Task: estimate the r2SCAN+rVV10 result for I4/mmm VNi3(112) on Pm-3m MgAg(110).
Answer: ideal work of separation 2.94 J/m2, shortest interatomic distance across the interface 2.43 angstrom and ΔΦ (film relative to the substrate) 0.98 eV

Q: What does r2SCAN+rVV10 give for F-43m GaSb(110) on Fd-3m ZnRh2O4(110)?
A: The ideal work of separation is 2.13 J/m2, the shortest interatomic distance across the interface is 1.87 angstrom and the interface dipole is -0.99 eV.

Task: estimate the r2SCAN+rVV10 result for TiN(001) on Ta₂C(0001).
Answer: ideal work of separation 2.98 J/m2, interfacial work of adhesion (bounded above by 2γ of the metal) 2.98 J/m2, contact angle (CA) 48 ° and interfacial distance 2.21 angstrom

Q: What does r2SCAN+rVV10 give for Pd(111) on TiSi-ended Ti5Si3(10−11) (Mn5Si3 structure) (remark: this method failed its lab check)?
A: The ideal work of separation is 4.77 J/m2, the interfacial work of adhesion (bounded above by 2γ of the metal) is 3.78 J/m2 and the contact angle (CA) is 0 °.